DFT results

[PET-OMat-S (machine-learned potential)] rhombohedral ordered Cd0.75Zn0.25Se0.5Te0.5 (R3m, no. 160): cell volume (hexagonal axes) = 753.0 Å³, number of atoms in the cell = 24